Calculated properties

Q: What does r2SCAN give for cinnabar-type HgSe in P3$_{2}$21 (remark: signs depend on the cell's orientation)?
A: The SHG coefficient d$_{11}$ is -32.6 pm/V.

Q: What does r2SCAN give for BiGeF5 in P1 (remark: signs depend on the cell's orientation)?
A: The SHG coefficient d$_{33}$ is -2.07 pm/V, the SHG coefficient d$_{13}$ is 1.61 pm/V, the SHG coefficient d$_{14}$ is 0.91 pm/V, the SHG coefficient d$_{22}$ is 0.88 pm/V, the SHG coefficient d$_{31}$ is -0.73 pm/V and the SHG coefficient d$_{12}$ is 0.46 pm/V.